Calculated properties

compound	method	remark	result
CuGaSe<sub>2</sub>:Mg ([Mg] = 10^16.5 cm⁻³, growth temperature 350 °C, anion share 1, Cu share 1)	VASP (PBEsol)	-	log₁₀ of the free-hole density n<sub>h</sub> in cm⁻³ 20.65; acceptor ionisation energy 0.0408 eV; log₁₀(compensating charge density/cm⁻³) 16.83
SnS (dopant: Na, doping density: 10^19.11/cm³, growth: 420 °C at anion share 1)	our DFT code (r2SCAN)	-	log₁₀ of the free-hole density n<sub>h</sub> in cm⁻³ 19.86; acceptor ionisation energy 0.00141 eV; log₁₀(compensating charge density/cm⁻³) 12.21; supersaturation of the dopant -0.288 eV
GaSb (dopant: Ge, doping density: 10^19.65/cm³, growth: 520 °C at anion share 0)	our DFT code (r2SCAN)	-	log₁₀ of the free-hole density n<sub>h</sub> in cm⁻³ 19.76; acceptor ionisation energy 0.0103 eV; log₁₀(compensating charge density/cm⁻³) 12.81; supersaturation of the dopant -0.497 eV
Li-doped (10^16 cm⁻³) CuBr alloyed with 30% CuI and grown at 100 °C with an anion share of 0.7	VASP (PBEsol with hybrid band edges)	-	log₁₀ of the free-hole density n<sub>h</sub> in cm⁻³ 16.96; acceptor ionisation energy 0.212 eV; log₁₀(compensating charge density/cm⁻³) 16.67; supersaturation of the dopant -0.412 eV
ZnTe doped to 10^16 cm⁻³ with lithium, grown at 560 °C in 10^−1 bar of hydrogen with the anion chemical potential a fraction 1 of the way from the anion-poor to the anion-rich limit, and subsequently annealed at 500 °C	HSE (33% exact exchange) defect energies in mass action	-	log₁₀ of the free-hole density n<sub>h</sub> in cm⁻³ 16.48
4H-SiC with aluminum and tin doping concentrations of 10^20.5 and 10^17.2 cm^-3, respectively, grown at 1950 °C, an anion share of 0.4 and a hydrogen pressure of 10^−1 bar	VASP (PBEsol with hybrid band edges)	hydrogen from H2 or its compound with the anion, whichever gives it the lower chemical potential	log₁₀ of the free-hole density n<sub>h</sub> in cm⁻³ 17.44; supersaturation of the dopant 0.427 eV
WS<sub>2</sub> doped to 10^20.6 cm⁻³ with tantalum, grown at 1100 °C in 10^−3.5 bar of hydrogen with the anion chemical potential a fraction 0.8 of the way from the anion-poor to the anion-rich limit, and subsequently annealed at 425 °C	VASP (PBEsol)	hydrogen from H2 or its compound with the anion, whichever gives it the lower chemical potential	log₁₀ of the free-hole density n<sub>h</sub> in cm⁻³ 20.60; log₁₀ of the solute saturation concentration in cm⁻³ 20.97; supersaturation of the dopant -0.303 eV
ZnTe with 5% MgTe, doped with 10^18 cm⁻³ P, grown at 500 °C with anion share 0 and 10^−1 bar of hydrogen, annealed at 450 °C	VASP (PBEsol)	-	log₁₀ of the free-hole density n<sub>h</sub> in cm⁻³ 17.84; supersaturation of the dopant -0.467 eV
4H-SiC, doped with 10^18 cm⁻³ Ga, grown at 1900 °C with anion share 0.8	VASP (PBEsol with hybrid band edges)	-	log₁₀ of the free-hole density n<sub>h</sub> in cm⁻³ 15.01; log₁₀(compensating charge density/cm⁻³) 14.32; log₁₀ of the solute saturation concentration in cm⁻³ 18.83; supersaturation of the dopant -0.559 eV
CuGaO<sub>2</sub>:Zn ([Zn] = 10^18.5 cm⁻³, growth temperature 1100 °C, anion share 1, Cu share 1)	our DFT code (r2SCAN)	-	log₁₀ of the free-hole density n<sub>h</sub> in cm⁻³ 20.16; log₁₀ of the solute saturation concentration in cm⁻³ 20.92; supersaturation of the dopant -0.702 eV
GaSb, doped with 10^19.3 cm⁻³ Zn, grown at 525 °C with anion share 0.5	our DFT code (r2SCAN)	-	log₁₀ of the free-hole density n<sub>h</sub> in cm⁻³ 19.30; acceptor ionisation energy 0.0106 eV; supersaturation of the dopant -0.638 eV
Nb-doped (10^20.7 cm⁻³) WSe<sub>2</sub> alloyed with 20% WS<sub>2</sub> and grown at 1100 °C with an anion share of 0.8	VASP (PBEsol with hybrid band edges)	-	log₁₀ of the free-hole density n<sub>h</sub> in cm⁻³ 20.70; acceptor ionisation energy 0.149 eV; supersaturation of the dopant -0.0232 eV